Simulation summary

Task: estimate the DFT-r2SCAN result for Gd2AgAu2 (Immm).
Answer: net magnetization 3.05 μB/atom

Q: What does r2SCAN+rVV10 give for CaAl2TaN4 (P-3m1)?
A: The crystallographic density D_x is 6.04 g/cc, the energy above the convex hull of competing phases is 194 meV per atom, the crystal binding energy relative to isolated atoms is 6.05 eV per atom and the electronic density of states at the Fermi level N(E_F) is 0.21 per eV per atom.